First-principles data

Cu1 Gd1 K1 O3 (space group C2/m, no. 12)
functional: Boltzmann equation in r²SCAN+U
remark: without scattering by spins
κ_lat anisotropy ratio (max/min) at 300 K from BTE calculations using r2SCAN with a Hubbard U correction: 4.00
κ_lat along the lowest-conductivity axis (T = 300 K, BTE, r²SCAN+U): 2.08 W/(m K)
mean phonon thermal conductivity κ_ph at 300 K calculated using r2SCAN with a Hubbard U correction: 5.64 W/(m K)